Calculated properties

La-Pd-Sn compound LaPdSn2 (space group Cmcm)
functional: r2SCAN+SOC
unit cell volume (Z = 4): 405.8 Å³

monoclinic TlGaSe2 (space group C2/c)
functional: BLYP
remark: it relaxed far from the starting structure
volume of the unit cell (Z = 16): 2124 Å³
volume per atom: 33.18 Å³

CaBi2TiO6 (calcium bismuth titanium oxide) (space group R3)
functional: DFT (PBEsol)
volume of the unit cell (hexagonal axes): 414.8 Å³
number of formula units Z: 3

Rb2Tl2In (space group P1)
functional: r2SCAN+rVV10
cell volume: 379.3 Å³
number of atoms in the cell: 10

Nb-Pd-Ag compound NbPd5Ag2 (space group Fmmm)
functional: hybrid DFT (HSE06)
volume of the unit cell (Z = 4): 502.9 Å³

BaSr4Al5Sn (space group P-6m2)
functional: DFT (r2SCAN)
unit cell volume (Z = 1): 328.0 Å³

BaIrB (barium iridium boride) (space group Cmce)
functional: DFT (r2SCAN)
volume of the conventional unit cell: 517.4 Å³
number of formula units Z: 8

ordered Mg0.75Zn0.25S (space group R-3m)
functional: r2SCAN+D4
cell volume (hexagonal axes): 409.5 Å³
number of atoms in the cell: 24

cubic perovskite RbMgF3 (space group Pm-3m)
functional: hybrid DFT (HSE06)
cell volume V: 68.05 Å³
number of atoms in the cell: 5

Mo-Ru-Al compound Mo4Ru3Al (space group P4/mmm)
functional: HISS
volume of the conventional unit cell: 114.9 Å³
number of formula units Z: 1

Pb6STe5 (space group C2/m)
functional: hybrid DFT (HSE06)
conventional cell volume: 794.4 Å³
number of atoms in the cell: 24

Li2TiO3 (lithium titanium oxide) (space group Imm2)
functional: DFT (PBEsol)
volume of the conventional unit cell (12 atoms): 102.7 Å³
volume per atom: 8.560 Å³